Computed values

r²SCAN predicts that tetragonal Ag5(AsO4)Se [P4/nmm] has a convex hull distance ΔE_hull of 0.0 meV/atom, an E_coh of 3.45 eV atom⁻¹ and a ρ of 7.00 g/cm^3.
r2SCAN+rVV10 gives Ag(100) (Fm-3m) on top of Pb2O3(10-1) (P21/c) (remark: this method failed a lab check: work of separation) a separation work of 1.30 J/m².
r2SCAN+rVV10 gives tetragonal NaBaSeF [P4/nmm] an energy spacing of the two uppermost valence bands of 0.00 eV.
r2SCAN+rVV10 gives Sr2Ta2O7(010) (Cmcm) on top of Rb2PbCl6(110) (Fm-3m) a separation work of 0.169 J/m², a shortest distance across the interface of 3.11 Å and an interfacial dipole shift of 0.306 eV.
r²SCAN predicts that tetragonal Mg4NbPt5 [P4/mmm] has a mean atomic volume of 15.6 Å³/atom.
SevenNet-l3i5 (machine-learned potential) predicts that CsKSnF6 [P312] has a mean atomic volume of 24.0 Å³/atom.
r²SCAN gives tetragonal NiPd5Se [P4/mmm] a ρ of 10.21 g/cm^3, an E_hull (compound itself excluded from the hull) of 39 meV/atom, an E_coh of 4.05 eV atom⁻¹ and a DOS(EF) of 0.47 per eV per atom.
phonons at Γ and the response to a field (r2SCAN) gives orthorhombic Cu3Au3Nb2Se8 [P222] a static relative permittivity supplied to AMSET of 7.8 and an effective polar phonon energy of 16 meV.
r²SCAN predicts that tetragonal Y2IrPd3Ga4 [P-4m2] (remark: metallic, and in good metals electrons carry most of the heat) has a ratio of bulk to shear moduli (K/G) of 4.47, a longitudinal acoustic velocity of 4.33 km/s, a vt of 1.80 km/s, an average elastic wave velocity vm of 2.03 km/s, a Debye temperature of 231 K and a minimum lattice thermal conductivity of 0.64 W m⁻¹ K⁻¹.
r²SCAN predicts that rhombohedral Mg4IrPt2 [R-3m] has a real part of the dielectric function at 633 nm of -11 and an Im(ε) at 633 nm of 18.
r²SCAN gives orthorhombic NbPtAl2 [Cmmm] a unit-cell edge length a of 4.117 Å, a unit cell dimension b of 4.122 Å, a lattice parameter c of 7.321 Å, a ρ of 9.141 g/cm^3, an average nearest-neighbour interatomic distance of 2.699 Å and a mean interatomic distance between niobium and its 12 nearest neighbouring atoms of 2.888 Å.
PBEsol predicts that cubic HoAl2 [Fd-3m] (+3.6% uniaxial strain along [001]) (remark: not the ground state) has a mean atomic volume of 20.0 Å³/atom.
r²SCAN gives tetragonal K2LiSbO4 [I-4] a conduction-band density-of-states effective mass of 0.54 m_0, a Nc at 300 K of 9.9e+18 cm^-3, an energy separation to the next conduction band of 3.88 eV, an effective hole mass of 11 m_0, a hole density-of-states effective mass of 23 m_0 and an effective density of states at the valence band edge at 300 K of 2.8e+21 cm^-3.
r²SCAN predicts that NbIr5Al4 [P4/mmm] has a ρ × λ (worst axis) of 21.3 ×10⁻¹⁶ Ω m².
r2SCAN with HSE06 band edges gives Vac_Ag in tetragonal AgZn2InS4 [I-42m] an E(0/-) - E_VBM of 0.12 eV and an E_CBM - E(0/-) of 2.06 eV.
r²SCAN predicts that orthorhombic MnPt5 [Cmmm] has a magnetic moment at the Mn site of 4.09 Bohr magnetons.
HSE06 gives tetragonal Ag4TiTe4 [I-42m] a lowest optical phonon frequency at Γ (imaginary shown as negative) of 31.60 cm-1.
r2SCAN+rVV10 with HSE06 band edges predicts that Fm-3m CsF(100) on Cmcm SnSe(010) has a valence band offset of CsF with respect to SnSe of -3.20 eV and a conduction band offset of CsF with respect to SnSe of 3.66 eV.
r²SCAN gives monoclinic SrCoC [P21/c] an elastic constant C46 of -23.2 GPa.
rVV10 gives C20H10N2 [P-1] a direction-averaged hole mass mh (harmonic mean) of 3.082 m_0.
r²SCAN gives Na2Al2Si3O10·3H2O [Cc] a ratio of bulk to shear moduli (K/G) of 1.80, a longitudinal acoustic velocity of 6.17 km/s, a vt of 3.49 km/s, an average elastic wave velocity vm of 3.88 km/s, a Debye temperature of 518 K and a minimum lattice thermal conductivity of 1.5 W m⁻¹ K⁻¹.
r2SCAN+rVV10 shifted to the HSE06 gap predicts that triclinic SrCl6F2 [P-1] has a static refractive index n(0) of 1.83, an electronic part of the relative permittivity (εel) of 3.35, a real part of the complex refractive index at 589 nm of 1.93, an optical anisotropy Δn in the long-wavelength limit of 0.447, a birefringence value (Δn) at λ = 589 nm of 0.619 and an Abbe number Vd of 7.6.
r²SCAN gives monoclinic Ca2YVO6 [P21/c] a b-axis electron effective mass of 1.2 m_0, an effective mass of electrons at an angle of 16° to the crystallographic a axis of 1.5 m_0 and an electron effective mass in a direction tilted 16 degrees from the perpendicular to the ab plane of 1.8 m_0.
r2SCAN+rVV10 gives neutral Vac_Ga in gamma-GaSe [R3m] (site 3a at 0 0 0.1, Ga-rich) an unrelaxed formation energy E_f of 3.54 eV.